Calculated properties

[DFT (HSE06)] monoclinic yttrium nickelate, start: HSE06: band gap of the HSE06 run from which G0W0 starts = 1.07 eV